{"compound": "rhombohedral NaSr4N2I3", "space_group": "No. 166", "method": "r²SCAN", "formation energy per atom [eV atom⁻¹]": -1.32}